Computed values

* Ag2AlTi2S6 (C2/m): r2SCAN meta-GGA principal EFG component Vzz at the Ti site 3.52 ×10²¹ V/m², Ti quadrupolar asymmetry parameter ηQ 0.56, absolute value of the nuclear quadrupole coupling constant of titanium 21.0 MHz, highest Ti NQR frequency 4.36 MHz
* LiMnFeF6 (P321): r²SCAN+U principal EFG component Vzz at the Li site -0.046 ×10²¹ V/m², Li quadrupolar asymmetry parameter ηQ 0.15, absolute value of the nuclear quadrupole coupling constant of lithium 0.045 MHz, highest Li NQR frequency 0.023 MHz, principal EFG component Vzz at the Mn site 0.51 ×10²¹ V/m², Mn quadrupolar asymmetry parameter ηQ 0.61
* Rb(H2SO4)(HSO4) (P21/c): r2SCAN meta-GGA principal EFG component Vzz at the Rb site -2.25 ×10²¹ V/m², Rb quadrupolar asymmetry parameter ηQ 0.15, absolute value of the nuclear quadrupole coupling constant of rubidium 7.25 MHz, highest Rb NQR frequency 3.64 MHz
* Ni3Sb2 (Ibam): r2SCAN meta-GGA principal EFG component Vzz at the Sb site 9.25 ×10²¹ V/m², Sb quadrupolar asymmetry parameter ηQ 0.16, absolute value of the nuclear quadrupole coupling constant of antimony 122 MHz, highest Sb NQR frequency 36.3 MHz
* C6H4O4N2·2H2O (P-1): r²SCAN+rVV10 principal EFG component Vzz at the N site -9.84 ×10²¹ V/m², N quadrupolar asymmetry parameter ηQ 0.43, absolute value of the nuclear quadrupole coupling constant of nitrogen 4.86 MHz, highest N NQR frequency 4.18 MHz
* ZnInON (Pca21): r2SCAN meta-GGA principal EFG component Vzz at the N site -0.81 ×10²¹ V/m², N quadrupolar asymmetry parameter ηQ 0.46, absolute value of the nuclear quadrupole coupling constant of nitrogen 0.400 MHz, highest N NQR frequency 0.346 MHz
* LiCuMgF6 (P42nm): r2SCAN meta-GGA principal EFG component Vzz at the Li site 0.039 ×10²¹ V/m², Li quadrupolar asymmetry parameter ηQ 0.58, absolute value of the nuclear quadrupole coupling constant of lithium 0.038 MHz, highest Li NQR frequency 0.020 MHz, principal EFG component Vzz at the Cu site -0.163 ×10²¹ V/m², Cu quadrupolar asymmetry parameter ηQ 0.84
* Fr2GeS3 (C2/m): r²SCAN+rVV10 principal EFG component Vzz at the Ge site -9.25 ×10²¹ V/m², Ge quadrupolar asymmetry parameter ηQ 0.86, absolute value of the nuclear quadrupole coupling constant of germanium 43.8 MHz, highest Ge NQR frequency 6.85 MHz
* BaAgB9O15 (R3c): r2SCAN meta-GGA principal EFG component Vzz at the Ag site 7.05 ×10²¹ V/m², Ag quadrupolar asymmetry parameter ηQ 0.00, principal EFG component Vzz at the Ba site 14.1 ×10²¹ V/m², Ba quadrupolar asymmetry parameter ηQ 0.00, absolute value of the nuclear quadrupole coupling constant of barium 80.2 MHz, highest Ba NQR frequency 40.1 MHz
* Ti6SnSb (Pm-3): r2SCAN meta-GGA principal EFG component Vzz at the Ti site 1.26 ×10²¹ V/m², Ti quadrupolar asymmetry parameter ηQ 0.63, absolute value of the nuclear quadrupole coupling constant of titanium 7.52 MHz, highest Ti NQR frequency 1.54 MHz, principal EFG component Vzz at the Sn site 0.00 ×10²¹ V/m², principal EFG component Vzz at the Sb site 0.00 ×10²¹ V/m²
* CaMgZnF6 (P-31c): r2SCAN meta-GGA principal EFG component Vzz at the F site -4.80 ×10²¹ V/m², F quadrupolar asymmetry parameter ηQ 0.74
* ordered Ta1.5Nb0.5GaB (P3m1): r2SCAN meta-GGA principal EFG component Vzz at the Nb site 3.81 ×10²¹ V/m², Nb quadrupolar asymmetry parameter ηQ 0.00, absolute value of the nuclear quadrupole coupling constant of niobium 29.5 MHz, highest Nb NQR frequency 4.91 MHz